DFT results

We ran r²SCAN+rVV10 on La4IrSe2S (space group P2/m) and found that its elastic constant C44 is 52.2 GPa, its elastic constant C55 is 29.9 GPa, its elastic constant C66 is 37.2 GPa, its elastic constant C15 is 1.0 GPa, its elastic constant C25 is 14.0 GPa and its elastic constant C35 is 4.6 GPa.